First-principles data

Crystal  Symmetry  System  Method  Result
Ba4Si2Te5Se3  P1  electrons as charge carriers  r²SCAN with spin–orbit coupling  highest power factor over relaxation time (300 K) 8.4 ×10¹⁰ W/(m K² s); highest power factor over relaxation time (600 K) 18 ×10¹⁰ W/(m K² s); highest power factor over relaxation time (900 K) 26 ×10¹⁰ W/(m K² s)
ZnBe2O3  Cmc21  -  HSEsol  calculated band gap 5.8 eV
V2Te2O7F2  P-1  -  r²SCAN+U+rVV10  mean Bader basin volume (V) 7.3 Å³; mean Bader basin volume (Te) 16.0 Å³; mean Bader basin volume (O) 13.5 Å³; mean Bader basin volume (F) 12.0 Å³
VOF2 (vanadium(IV) oxyfluoride)  P1  -  r²SCAN+U  other spins edge below the valence band top 0.13 eV; other spins edge above the conduction band bottom 0.39 eV